r²SCAN run on Fe5Pt (Cmmm) finished: volume-specific absorption cross-section σ_abs/V of a small sphere in H₂O (400–700 nm) = 16 μm²/μm³, volume-specific absorption cross-section σ_abs/V of a small sphere in H₂O (700–1350 nm) = 5.0 μm²/μm³
r²SCAN run on V4CN (P2_1/c) finished: interband contribution to ε2 at 3 eV = 21, interband contribution to ε2 at 5 eV = 8.5
r²SCAN run on CuSb (Cmcm) finished: N(EF) = 0.32 per eV per atom
r2SCAN+rVV10 run on Cu(001)/W5Si3(101) (W5Si3 structure) finished: interfacial cleavage energy = 3.63 J m⁻², work of adhesion (limited to the metal's work of cohesion) = 3.63 J m⁻², θc = 37 deg, vertical distance across the interface = 1.86 angstrom
r2SCAN and r2SCAN+rVV10 run on GaCuTeSe (Cc) finished: maximum polar-mode LO frequency ωLO = 251 cm⁻¹
r2SCAN+rVV10 run on SnBa4Sb4 (P4_2/nmc), at T = 300 K finished: lattice heat conductivity = 1.1 W/(m·K), isotopically pure κph = 1.2 W/(m·K), κph with boundary scattering for 100 nm grains = 0.83 W/(m·K), phonon thermal diffusivity Dph = 1.2 mm²/s, isochoric volumetric heat capacity = 0.99 MJ/(m³ K), heat-capacity-weighted phonon–phonon linewidth in per cent of frequency = 2.2
r2SCAN+rVV10 run on CuCeFrTe3 (Cmcm) finished: formation energy relative to the convex hull = 0.0 meV per atom, D_calc = 6.26 g/cc, formation enthalpy with spin-orbit coupling = -1.137 eV per atom
r²SCAN run on Ir2Zr2Sc (Cmcm) (remark: metallic, and in good metals electrons carry most of the heat) finished: bulk/shear modulus ratio = 2.41, longitudinal speed of sound = 4.69 km s⁻¹, shear-wave speed cs = 2.42 km s⁻¹, average sound speed v_avg = 2.71 km s⁻¹, Debye temperature = 306 K, minimal lattice thermal conductivity (k_min) = 0.76 W/(m·K)